compound  space group  case  functional  avg. surface energy γs [J m⁻²]  mean tensile surface stress τ (in-plane average) [N/m]
PrRh2Ge2  I4/mmm  (001) surface, ending in Ge over 2 Rh and, on the other side, ending in Pr over Ge  r2SCAN  1.23  0.2
Mg2InGa2  P4/mbm  (110) surface, ending in Mg over 2 In and, on the other side, ending in Ga over Mg2Ga2  r2SCAN  0.62  1.2